Calculated properties

formula, space group, method, result
TiCr3La3BaO12, P2/c, HSE06 hybrid DFT, max abs(m) in Cr atomic spheres 2.39 μB
KCe(SO4)2·H2O, P21/c, HSE06 hybrid DFT, max abs(m) in Ce atomic spheres 0.95 μB
VCrCa2O7, Cm, HSE06 hybrid DFT, max abs(m) in Cr atomic spheres 0.77 μB
CuTl2I2Cl2, I4/mmm, HSE06 hybrid DFT, max abs(m) in Cu atomic spheres 0.56 μB